DFT results

Calculations on Dy8CoGa3 [P63mc] with r2SCAN yield a bulk modulus of 58 GPa. Calculations on BaYb2O4 [Pnma] with r2SCAN yield a mean Bader basin volume (Ba) of 21.8 Å³, a mean Bader basin volume (Yb) of 12.4 Å³ and a mean Bader basin volume (O) of 14.5 Å³. Calculations on Sc2Hf2Zr5 [C2/m] with r2SCAN (remark: metallic, and in good metals electrons carry most of the heat) yield a bulk over shear modulus of 2.40, a longitudinal sound speed of 4.23 km/s, a transverse sound speed of 2.19 km/s, a mean sound speed of 2.45 km/s, a Debye temperature of 255 K and a minimum lattice thermal conductivity of 0.59 W/(m K). With r2SCAN, we obtain for Sc3VO [P4/mmm] a reflectance (450 nm) of 45 %, a reflectance (550 nm) of 47 %, a reflectance (633 nm) of 47 % and a reflectance (650 nm) of 49 %. With r2SCAN, we obtain for mercuric molybdate [C2/c] (T = 300 K) a lattice thermal conductivity (a) of 4.5 W/(m K), a lattice thermal conductivity (b) of 1.6 W/(m K) and a lattice thermal conductivity (c) of 3.6 W/(m K). With HSE06, we obtain for Pd3Te8 [R-3] (at 8 GPa) a density of states within about 0.4 eV of the Fermi level of 0.385 states/eV per atom. With r²SCAN shifted to the HSE06 gap, we obtain for microcline (KAlSi3O8) an onset of direct absorption at 1 per μm of 7.77 eV, a theoretical onset above band gap of 0.89 eV, an onset of direct absorption at 10 per μm of 8.81 eV, a direct absorption at 589 nm of 0.00 per μm and an efficiency of an ideal solar cell 0.5 μm thick by direct absorption of 0.0 %. Calculations on a nitrogen-on-oxygen substitution in Sr4Zr3TiO12 [P-1] (Wyckoff 2i, at 0.24 0.73 0.53 in direct coordinates) with r²SCAN with HSE06 band edges yield a unpaired electrons (charge +3) of 0.00, a unpaired electrons (charge +2) of 1, a unpaired electrons (charge +1) of 0.00 and a unpaired electrons (charge -1) of 0.00. With PBEsol, we obtain for dipotassium peroxide [C2/m] a lowest optical phonon at the zone centre (negative if imaginary) of 59.70 cm⁻¹, a mean electronic relative permittivity of 2.612 and a long-wavelength refractive index (mean over directions) of 1.616. With PBEsol, we obtain for SrZrPd2 [P4/mmm] a lowest optical phonon at the zone centre (negative if imaginary) of 66.19 cm⁻¹, a resistivity from phonons at 300 K (in the basal plane) of 15.85 μΩ cm, a resistivity from phonons at 300 K (along c) of 29.04 μΩ cm, an electron-phonon coupling constant λ of 0.267 and an electrons' mean free path at 300 K of 8.125 nm. With r²SCAN+rVV10, we obtain for NiCO5 [P1] a volume of 10.8 Å³/atom. With r2SCAN, we obtain for Na2Cu2MnTe4 [C2/m] a nearest neighbours (Cu–Te) of 2.60 Å, a nearest neighbours (Mn–Te) of 2.80 Å and a nearest neighbours (Na–Te) of 3.23 Å.